First-principles data

Hf2 Li1 P1 Te2 (P-3m1); r2SCAN; net magnetic moment 0.00 μB per formula unit
SrIrFeGe2 (I-4m2); BEEF-vdW (remark: another spin order may be lower); net magnetic moment 0.93 μB per formula unit
Co1 Ni2 (P-3m1); rVV10; net magnetic moment 2.89 μB per formula unit
Ti1 V1 Zr2 (F-43m); PBEsol (remark: another spin order may be lower); net magnetic moment 1.54 μB per formula unit